## Ti4BaO6 [Pmm2, orthorhombic]
r2SCAN+U results
DOS effective mass m_d* of the conduction band: 2.1 m_0
electron effective density of states (Nc) at 300 K: 7.9e+19 cm⁻³
energy separation to the next conduction band of the same spin: 0.18 eV
m_h*: 1.4 m_0
m_h* (DOS): 1.5 m_0
300 K effective density of valence-band states N_V: 4.6e+19 cm⁻³

## NiBiKBr6 [P312, trigonal]
r2SCAN+U+rVV10 results
DOS effective mass m_d* of the conduction band: 9.6 m_0
electron effective density of states (Nc) at 300 K: 7.4e+20 cm⁻³
energy separation to the next conduction band of the same spin: 0.00 eV
m_h*: 7.6 m_0
m_h* (DOS): 12 m_0
300 K effective density of valence-band states N_V: 1e+21 cm⁻³